First-principles data

Crystal & Space group & Case & Theory & Remark & Result \\
\hline
Zn$_{3}$Mg$_{2}$S$_{4}$Se & R3m, rhombohedral & on the lattice of Mg2Cd3S4Se & HSE06 & without LO-TO splitting & ω$_{max}$(Γ) 342 1/cm \\
RePaMnO$_{6}$ & P$\bar{3}$1c, trigonal & - & r2SCAN & - & mean atomic spin moment of manganese including its induced spin density 4.73 μ_B; mean atomic spin moment of rhenium including its induced spin density 1.73 μ_B \\
Ca2La4Ti5O18 & R-3m & - & r2SCAN & has imaginary modes; without LO-TO splitting & ω$_{max}$(Γ) 873 1/cm \\
TiSi2 on Ga2AsSb(001) & - & - & r2SCAN & - & γ$_{int}$ 1.22 J m⁻² \\
RhW$_{3}$B$_{3}$ & Cmcm, orthorhombic & - & r2SCAN & - & R(450 nm) 54 %; R(550 nm) 60 %; R(633 nm) 60 %; R(650 nm) 60 % \\
Be$_{2}$CsCl$_{5}$ & C2, monoclinic & - & r2SCAN+rVV10 & - & hole effective mass along [010] 4.7 m0; m$_{h}$ at 3° to the (100) plane normal 8.9 m0; m$_{h}$* (3° from c) 18 m0 \\
CoTi$_{2}$B$_{2}$ & Cmmm, orthorhombic & - & r2SCAN & - & wavelength of the dip in reflectivity 660 nm; reflectance R(λ$_{dip}$) 47 % \\
Ti5CuSb3 & P63/mcm & - & r2SCAN & - & V$_{zz}$(Cu) -0.80 ×10²¹ V/m²; quadrupole asymmetry parameter for copper 0.00; magnitude of C$_{Q}$(Cu) 4.27 MHz; highest nuclear quadrupole resonance frequency of copper 2.13 MHz; V$_{zz}$(Sb) -6.17 ×10²¹ V/m²; quadrupole asymmetry parameter for antimony 0.87 \\
non-crystalline FeCoZr (atomic ratio Fe:Co:Zr = 62:26:12) & - & - & r2SCAN & a learned potential made the glass; some cells are partly ordered & specific heat capacity in the harmonic approximation at 100 K 0.235 J/(g K); specific heat capacity in the harmonic approximation at 150 K 0.311 J/(g K); specific heat capacity in the harmonic approximation at 200 K 0.348 J/(g K); specific heat capacity in the harmonic approximation at 250 K 0.368 J/(g K); specific heat capacity in the harmonic approximation at 300 K 0.380 J/(g K); specific heat capacity in the harmonic approximation at 400 K 0.393 J/(g K) \\
Np$_{4}$AgO$_{12}$ & P$\bar{1}$, triclinic & - & r2SCAN shifted to the HSE06 gap & - & n(0) 2.17; electronic contribution to the dielectric constant 4.71; refractive index at 589 nm 2.28; static electronic birefringence 0.112; double refraction for 589 nm light 0.160; E$_{onset}$ (direct absorption, α = 1/μm) 2.64 eV \\
Al$_{5}$ZnSi & R3m, rhombohedral & - & r2SCAN & - & crystallographic density D$_{x}$ 3.51 g/cc; formation energy with respect to competing phases 102 meV per atom; cohesive energy per atom 3.34 eV/atom; density of states at the Fermi level 0.35 per eV per atom \\
Rb3Ag2PdBr9 & P-3m1 & - & HSE06 & - & calculated energy gap 0.0 eV \\